Simulation summary

1. MgTl2NiF7 [Imma]: PBE+U unit cell volume 654.7 Å³, number of atoms in the cell 44
2. beta-ZrBaP2O8: DFT-LDA unit cell volume 173.3 Å³, number of atoms in the cell 12
3. monoclinic ZrHfN2 [C2/m, No. 12]: r2SCAN meta-GGA volume of the conventional unit cell 188.6 Å³, number of formula units Z 4
4. Cs2SbHCl6 [Cm]: r2SCAN+rVV10 unit cell volume 585.6 Å³, number of atoms in the cell 20
5. SrCaPu2Te4 [P2/m]: r2SCAN+rVV10 unit cell volume (8 atoms) 265.1 Å³, volume per atom 33.14 Å³
6. monoclinic Ni4TiZrHfP4 [Pm, No. 6]: SevenNet-0 (machine-learned potential) cell volume V (11 atoms) 158.3 Å³
7. monoclinic Mo2V3Fe3O18 [P21/m, No. 11]: r2SCAN meta-GGA unit-cell volume (Z = 2) 987.5 Å³
8. tetragonal Sn2MgGeO4 [I4mm, No. 107]: r2SCAN+rVV10 unit cell volume 252.7 Å³, number of atoms in the cell 16